DFT results

DFT (r2SCAN) gives ThScZrP2ON (R3m) a total spin moment per formula unit of 0.00 μB.
r2SCAN+rVV10 predicts that trigonal Ba6KO18Ru4Ti (#164) (remark: the magnetic order is undecided) has a total spin moment per formula unit of 0.00 μB.
r2SCAN+rVV10 gives cubic Mg2Se8Sn3 (#212) a total spin moment per formula unit of 0.00 μB.
DFT (LDA) predicts that C40 vanadium disilicide (#181) has a total spin moment per formula unit of 0.00 μB.